Simulation summary

## ZrOS in P213, Nb on Zr's site
HSE results
(+1/0) level relative to the valence band maximum: 2.08 eV
(+1/0) level's depth below the conduction band minimum: 1.46 eV
(0/-1) level relative to the valence band maximum: 2.57 eV
(0/-1) level's depth below the conduction band minimum: 0.97 eV

## I-Cu2WS4, substitutional neodymium on the copper site
DD-RSH-CAM results
remark: further charges may be stable; 4f levels left out
(+2/+1) level relative to the valence band maximum: 1.31 eV
(+2/+1) level's depth below the conduction band minimum: 1.50 eV
(+1/0) level relative to the valence band maximum: 2.24 eV
(+1/0) level's depth below the conduction band minimum: 0.57 eV